compound; space group; theory; net magnetic moment [μB per formula unit]
Ca3InO2; P63/mmc; r2SCAN; 0.00
pyrochlore Lu2V2O7; -; r2SCAN; 2.00
YRu3P4; P-6m2; r2SCAN+rVV10; 0.00
Lu2Zr3Pt3; Cmcm; r2SCAN; 0.00